Computed values

Crystal, Symmetry, Method, Remark, Result
Ta₄SnC₂As, P-6m2, PET-OMat-S (machine-learned potential), -, unit-cell volume (Z = 1) 121.2 Å³
VMnCoPt, Pmmm, DFT-r2SCAN, doubtful, unit-cell volume (4 atoms) 53.43 Å³; volume per atom 13.36 Å³
L11 PtPd, -, DFT-PBE, -, "unit-cell volume (hexagonal axes, 6 atoms) 92.52 Å³"
rock-salt RbF, Fm-3m, SevenNet-0 (machine-learned potential), -, unit-cell volume 187.8 Å³; number of atoms in the cell 8
LaLu₃S₄F₄, Imm2, DFT-PBEsol, -, unit-cell volume 395.2 Å³; number of formula units Z 2
Bi₃As₅Te₆, Pm, DFT-HSE06, -, unit-cell volume 414.9 Å³; number of formula units Z 1
HfAu₅, C2/m, DFT-r2SCAN, -, unit-cell volume 216.6 Å³; number of atoms in the cell 12
SrCaCrTiO₆, P4₂/n, r2SCAN+U, -, unit-cell volume (Z = 4) 448.4 Å³